Calculated properties

r2SCAN+rVV10 shifted to the HSE06 gap gives C8H8HoNO9 [P-1] a n∞ of 1.71, an electronic part of the relative permittivity (εel) of 2.94, an optical constant n at 589 nm of 1.75, a birefringence Δn at long wavelengths of 0.298, a birefringence at a wavelength of 589 nm of 0.347 and an Abbe number Vd of 22.

r2SCAN+U shifted to the HSE06 gap gives ZnCo3P4O14 [P21/c] a n∞ of 1.74, an electronic part of the relative permittivity (εel) of 3.04, an optical constant n at 589 nm of 1.76, a birefringence Δn at long wavelengths of 0.006, a birefringence at a wavelength of 589 nm of 0.006 and an Abbe number Vd of 57.

r2SCAN+rVV10 shifted to the HSE06 gap gives Cs3AsO3S [P21/m] a n∞ of 1.79, an electronic part of the relative permittivity (εel) of 3.21, an optical constant n at 589 nm of 1.82, a birefringence Δn at long wavelengths of 0.084, a birefringence at a wavelength of 589 nm of 0.097 and an Abbe number Vd of 35.

r2SCAN+U shifted to the HSE06 gap predicts that RaMnO3 [P63/mmc] has a n∞ of 2.16, an electronic part of the relative permittivity (εel) of 4.65, an optical constant n at 589 nm of 2.23, a birefringence Δn at long wavelengths of 0.226, a birefringence at a wavelength of 589 nm of 0.268 and an Abbe number Vd of 20.

r2SCAN+rVV10 shifted to the HSE06 gap gives Ca3SrSe4 [Cmmm] a n∞ of 2.23, an electronic part of the relative permittivity (εel) of 4.98, an optical constant n at 589 nm of 2.34, a birefringence Δn at long wavelengths of 0.001, a birefringence at a wavelength of 589 nm of 0.001 and an Abbe number Vd of 15.

r2SCAN shifted to the HSE06 gap gives MgRhF5 [C2/c] a n∞ of 1.62, an electronic part of the relative permittivity (εel) of 2.62, an optical constant n at 589 nm of 1.65, a birefringence Δn at long wavelengths of 0.145, a birefringence at a wavelength of 589 nm of 0.187 and an Abbe number Vd of 25.

r2SCAN shifted to the HSE06 gap gives KRbHF [R3m] a n∞ of 1.51, an electronic part of the relative permittivity (εel) of 2.28, an optical constant n at 589 nm of 1.53, a birefringence Δn at long wavelengths of 0.000, a birefringence at a wavelength of 589 nm of 0.000 and an Abbe number Vd of 31.

r2SCAN+U shifted to the HSE06 gap predicts that CsFeCl3·2H2O [Pcca] has a n∞ of 1.66, an electronic part of the relative permittivity (εel) of 2.76, an optical constant n at 589 nm of 1.68, a birefringence Δn at long wavelengths of 0.064, a birefringence at a wavelength of 589 nm of 0.068 and an Abbe number Vd of 46.

r2SCAN+rVV10 shifted to the HSE06 gap gives Cr2Se2BrCl [Pmm2] a n∞ of 3.03, an electronic part of the relative permittivity (εel) of 9.17, an optical constant n at 589 nm of 2.46, a birefringence Δn at long wavelengths of 1.224, a birefringence at a wavelength of 589 nm of 1.312 and a threshold energy for direct absorption of 1 per micrometer of 1.13 eV.

r2SCAN+rVV10 shifted to the HSE06 gap predicts that CuK2IBr6 [I4/mmm] has a n∞ of 3.85, an electronic part of the relative permittivity (εel) of 14.8, a birefringence Δn at long wavelengths of 2.400, a birefringence at a wavelength of 589 nm of 1.383 and a threshold energy for direct absorption of 1 per micrometer of 0.67 eV.

r2SCAN+U shifted to the HSE06 gap predicts that Sr3CoNbO7 [Cm] has a n∞ of 2.14, an electronic part of the relative permittivity (εel) of 4.58, an optical constant n at 589 nm of 2.28, a birefringence Δn at long wavelengths of 0.062, a birefringence at a wavelength of 589 nm of 0.139 and a threshold energy for direct absorption of 1 per micrometer of 2.42 eV.

r2SCAN shifted to the HSE06 gap gives HfMg6S8 [Fm-3m] a n∞ of 2.30, an electronic part of the relative permittivity (εel) of 5.31, an optical constant n at 589 nm of 2.41, an Abbe number Vd of 17, a threshold energy for direct absorption of 1 per micrometer of 3.41 eV and a calculated absorption onset energy minus bandgap of 0.03 eV.

r2SCAN+rVV10 shifted to the HSE06 gap gives Ga2TlCsCl8 [R-3] a n∞ of 1.73, an electronic part of the relative permittivity (εel) of 3.00, an optical constant n at 589 nm of 1.76, a birefringence Δn at long wavelengths of 0.004, a birefringence at a wavelength of 589 nm of 0.005 and an Abbe number Vd of 37.

r2SCAN shifted to the HSE06 gap predicts that InTlCs2F6 [Fm-3m] has a n∞ of 1.61, an electronic part of the relative permittivity (εel) of 2.59, an optical constant n at 589 nm of 1.63, an Abbe number Vd of 40, a threshold energy for direct absorption of 1 per micrometer of 5.84 eV and a calculated absorption onset energy minus bandgap of 0.51 eV.

r2SCAN shifted to the HSE06 gap predicts that NaBiWO8Se [I-4] has a n∞ of 2.04, an electronic part of the relative permittivity (εel) of 4.16, an optical constant n at 589 nm of 2.09, a birefringence Δn at long wavelengths of 0.009, a birefringence at a wavelength of 589 nm of 0.011 and an Abbe number Vd of 29.

r2SCAN+rVV10 shifted to the HSE06 gap predicts that C18H8B2N4O4 [P-1] has a n∞ of 2.01, an electronic part of the relative permittivity (εel) of 4.04, a birefringence Δn at long wavelengths of 0.646, a birefringence at a wavelength of 589 nm of 1.126, a threshold energy for direct absorption of 1 per micrometer of 1.44 eV and a calculated absorption onset energy minus bandgap of 0.36 eV.

r2SCAN+U shifted to the HSE06 gap gives VGdO3 [Pc] a n∞ of 2.25, an electronic part of the relative permittivity (εel) of 5.06, an optical constant n at 589 nm of 2.38, a birefringence Δn at long wavelengths of 0.053, a birefringence at a wavelength of 589 nm of 0.057 and a threshold energy for direct absorption of 1 per micrometer of 2.34 eV.

r2SCAN+rVV10 shifted to the HSE06 gap predicts that C3H5CuIN3S [P21/c] has a n∞ of 1.90, an electronic part of the relative permittivity (εel) of 3.61, an optical constant n at 589 nm of 1.96, a birefringence Δn at long wavelengths of 0.233, a birefringence at a wavelength of 589 nm of 0.278 and an Abbe number Vd of 19.

r2SCAN shifted to the HSE06 gap predicts that FrSbTeO6 [Imma] has a n∞ of 1.89, an electronic part of the relative permittivity (εel) of 3.58, an optical constant n at 589 nm of 1.94, a birefringence Δn at long wavelengths of 0.014, a birefringence at a wavelength of 589 nm of 0.014 and a threshold energy for direct absorption of 1 per micrometer of 3.33 eV.

r2SCAN+rVV10 shifted to the HSE06 gap gives C16H17ClN2O3 [P-1] a n∞ of 1.80, an electronic part of the relative permittivity (εel) of 3.24, an optical constant n at 589 nm of 1.86, a birefringence Δn at long wavelengths of 0.396, a birefringence at a wavelength of 589 nm of 0.454 and an Abbe number Vd of 16.

r2SCAN shifted to the HSE06 gap predicts that SnMg4Si [P4/mmm] has a n∞ of 3.78, an electronic part of the relative permittivity (εel) of 14.3, an optical constant n at 589 nm of 5.19, a birefringence Δn at long wavelengths of 0.065, a birefringence at a wavelength of 589 nm of 0.200 and a threshold energy for direct absorption of 1 per micrometer of 1.87 eV.

r2SCAN+U shifted to the HSE06 gap gives WScMg2O6 [P1] a n∞ of 2.10, an electronic part of the relative permittivity (εel) of 4.42, an optical constant n at 589 nm of 2.12, a birefringence Δn at long wavelengths of 0.047, a birefringence at a wavelength of 589 nm of 0.100 and a threshold energy for direct absorption of 1 per micrometer of 1.83 eV.

r2SCAN shifted to the HSE06 gap predicts that LaTl3O6 [P21/m] has a n∞ of 2.45, an electronic part of the relative permittivity (εel) of 6.02, an optical constant n at 589 nm of 2.70, a birefringence Δn at long wavelengths of 0.094, a birefringence at a wavelength of 589 nm of 0.173 and a threshold energy for direct absorption of 1 per micrometer of 1.49 eV.

r2SCAN+rVV10 shifted to the HSE06 gap predicts that PuRb2O2Cl4 [C2/m] has a n∞ of 1.75, an electronic part of the relative permittivity (εel) of 3.08, an optical constant n at 589 nm of 1.80, a birefringence Δn at long wavelengths of 0.033, a birefringence at a wavelength of 589 nm of 0.044 and an Abbe number Vd of 19.

r2SCAN+U shifted to the HSE06 gap gives Ba2Tb2Mn4O11 [Ibam] a n∞ of 2.21, an electronic part of the relative permittivity (εel) of 4.88, an optical constant n at 589 nm of 2.32, a birefringence Δn at long wavelengths of 0.059, a birefringence at a wavelength of 589 nm of 0.130 and an Abbe number Vd of 12.

r2SCAN+rVV10 shifted to the HSE06 gap gives SrTeSe2 [P1] a n∞ of 3.50, an electronic part of the relative permittivity (εel) of 12.3, an optical constant n at 589 nm of 3.26, a birefringence Δn at long wavelengths of 1.395, a birefringence at a wavelength of 589 nm of 2.126 and a threshold energy for direct absorption of 1 per micrometer of 1.20 eV.

r2SCAN+rVV10 shifted to the HSE06 gap predicts that Ba4AsH5 [C2/m] has a n∞ of 2.25, an electronic part of the relative permittivity (εel) of 5.07, an optical constant n at 589 nm of 2.59, a birefringence Δn at long wavelengths of 0.058, a birefringence at a wavelength of 589 nm of 0.164 and a threshold energy for direct absorption of 1 per micrometer of 2.26 eV.

r2SCAN+rVV10 shifted to the HSE06 gap predicts that BiAgRbBr6 [C2] has a n∞ of 2.12, an electronic part of the relative permittivity (εel) of 4.50, an optical constant n at 589 nm of 2.35, a birefringence Δn at long wavelengths of 0.241, a birefringence at a wavelength of 589 nm of 0.670 and a threshold energy for direct absorption of 1 per micrometer of 1.29 eV.

r2SCAN+rVV10 shifted to the HSE06 gap gives RbS3 [P-1] a n∞ of 2.36, an electronic part of the relative permittivity (εel) of 5.55, a birefringence Δn at long wavelengths of 1.036, a birefringence at a wavelength of 589 nm of 0.863, a threshold energy for direct absorption of 1 per micrometer of 1.50 eV and a calculated absorption onset energy minus bandgap of 0.02 eV.

r2SCAN+rVV10 shifted to the HSE06 gap predicts that PdRb5PoO2 [P4/mmm] has a n∞ of 1.89, an electronic part of the relative permittivity (εel) of 3.58, an optical constant n at 589 nm of 1.99, a birefringence Δn at long wavelengths of 0.126, a birefringence at a wavelength of 589 nm of 0.179 and a threshold energy for direct absorption of 1 per micrometer of 2.82 eV.

r2SCAN shifted to the HSE06 gap predicts that OsSbAs [Pmn21] has a n∞ of 4.03, an electronic part of the relative permittivity (εel) of 16.3, an optical constant n at 589 nm of 4.64, a birefringence Δn at long wavelengths of 0.507, a birefringence at a wavelength of 589 nm of 0.734 and a threshold energy for direct absorption of 1 per micrometer of 1.53 eV.

r2SCAN+U shifted to the HSE06 gap predicts that FeVP2O10H2 [P-1] has a n∞ of 2.14, an electronic part of the relative permittivity (εel) of 4.56, an optical constant n at 589 nm of 2.33, a birefringence Δn at long wavelengths of 0.245, a birefringence at a wavelength of 589 nm of 0.372 and an Abbe number Vd of 6.0.